| crystal | space group | theory | absorption of a small sphere in water (400 to 700 nm) [μm²/μm³] | absorption of a small sphere in water (700 to 1350 nm) [μm²/μm³] |
|---|---|---|---|---|
| SrRh2InSi | P4/nmm | DFT-r2SCAN | 21 | 5.0 |
| BiInPd6 | P4/mmm | DFT-r2SCAN | 12 | 2.9 |
| AuBaPtSb2 | P2_1/m | r2SCAN+rVV10 | 19 | 7.9 |
| AgScSn | P6_3mc | DFT-r2SCAN | 13 | 3.0 |
| AuNi2PtSc4 | R-3m | DFT-r2SCAN | 25 | 8.4 |
| CS3Sc8 | R-3m | DFT-r2SCAN | 23 | 8.5 |
| O9RhSr3Ti2 | P-3m1 | DFT-r2SCAN | 4.7 | 0.89 |
| AgCuGaMg | F-43m | DFT-r2SCAN | 10 | 8.0 |
| Co3Mn3Si2 | R3m | DFT-r2SCAN | 9.5 | 4.4 |
| Mg8NiPt2 | C2/m | DFT-r2SCAN | 19 | 3.8 |
| Pt3Cu2 | P-3m1 | DFT-r2SCAN | 17 | 3.0 |
| Nb5Si6Ti5 | Amm2 | DFT-r2SCAN | 13 | 4.6 |
| Mg3RhRu2Sn3 | P-62m | DFT-r2SCAN | 17 | 6.9 |
| BaIrSb2 | R-3m | r2SCAN+rVV10 | 12 | 9.0 |
| AuIn2Pd | P-3m1 | DFT-r2SCAN | 20 | 3.4 |
| Nb5Sb2Ti | P-4m2 | DFT-r2SCAN | 11 | 3.9 |